- Al<sub>6</sub>PtRh<sub>5</sub> (Cmmm), neutral missing Rh atom (site 3 of 3), 36-atom cell: LDA electronic density of states near the Fermi level (within about 0.4 eV) 0.320 states/eV per atom
- GaPdRhTi (I-4m2), neutral missing Ga atom, 32-atom cell: MS-B86bl (remark: doubtful: the average over energy may be far from the value at the Fermi level itself, and can even change the other way) electronic density of states near the Fermi level (within about 0.4 eV) 0.409 states/eV per atom
- Sn<sub>3</sub>PtBa (I4mm), Sb at the Sn position (8-fold site), 1 in 15: HSE06 electronic density of states near the Fermi level (within about 0.4 eV) 0.288 states/eV per atom
- CaCuZnAl (R3m), neutral Ca-on-Al antisite, 32-atom cell: MGGAC electronic density of states near the Fermi level (within about 0.4 eV) 0.389 states/eV per atom
- PtMn<sub>3</sub>N (P-4m2), neutral missing Mn atom (site 1 of 2), 40-atom cell: r2SCAN electronic density of states near the Fermi level (within about 0.4 eV) 0.416 states/eV per atom, spin polarization near the Fermi level -1.09 %, total spin magnetic moment of the cell 5.309 μ_B, maximum local spin moment 3.538 μ_B
- PdB<sub>2</sub>O<sub>4</sub> (C2/c): PBEsol electronic density of states near the Fermi level (within about 0.4 eV) 0.295 states/eV per atom
- MoHfSi (Pnma): r2SCAN electronic density of states near the Fermi level (within about 0.4 eV) 0.411 states/eV per atom
- BaPd2Ga (Pmmn): PBEsol electronic density of states near the Fermi level (within about 0.4 eV) 0.381 states/eV per atom